As measured, Pt2Si (I4/mmm) has a density of 16.268 g/cm³ (X-ray). According to PBEsol, tetragonal Pt2Si has a mass per unit volume of 15.14 g cm⁻³, an energy above the lowest-energy combination of other phases of -75 meV/atom and a density of states at the Fermi level of 0.25 per eV per atom.